Calculated properties

Q: What does DFT (r2SCAN) give for TlNpVO6 (C2)?
A: The volume is 18.3 Å³ per atom.

Task: estimate the DFT (r2SCAN) result for ZrNi2Si3 (I4/mmm).
Answer: volume 13.9 Å³ per atom

Task: estimate the r2SCAN+U result for Bi2V2O7 (Cc).
Answer: volume 12.8 Å³ per atom

Q: What does r2SCAN+rVV10 give for Na2HgTe2 (Ibam)?
A: The volume is 30.5 Å³ per atom.

Q: What does SevenNet-0 (machine-learned potential) give for Pb7S3SeTe3 (R3m)?
A: The volume is 30.9 Å³ per atom.

Q: What does SevenNet-l3i5 (machine-learned potential) give for La2Ni4AsPN2 (Amm2)?
A: The volume is 14.2 Å³ per atom.

Task: estimate the DFT (PBEsol) result for Si3GeO8 (P1).
Answer: volume 15.5 Å³ per atom

Q: What does MACE-MPA-0 (machine-learned potential) give for Sr2IrPtC2 (Pmmm)?
A: The volume is 20.6 Å³ per atom.

Q: What does r2SCAN+rVV10 give for LiBa2GaSe4 (P2_1/m)?
A: The volume is 27.9 Å³ per atom.

Task: estimate the DFT (r2SCAN) result for Cu7O3 (Pmmm).
Answer: volume 11.1 Å³ per atom

Task: estimate the DFT (r2SCAN) result for MgHf5Ir6 (Immm).
Answer: volume 17.0 Å³ per atom

Task: estimate the DFT (r2SCAN) result for CaTaN2 (Pnma).
Answer: volume 12.8 Å³ per atom